DFT results

Compound	Space group	Method	Result	lab value
Na$_{4}$HI$_{3}$	Pm$\bar{3}$m, cubic	PET-OMAD-S (machine-learned potential)	atomic volume 30 Å^3/atom	-
malayaite (CaSnSiO$_{5}$)	-	PBE	crystallographic density D$_{x}$ 4.37 g/cm3; ΔE vs. competing phases 8 meV/atom; atomisation energy per atom 5.64 eV atom⁻¹	density 4.3 g/cm³ (malayaite)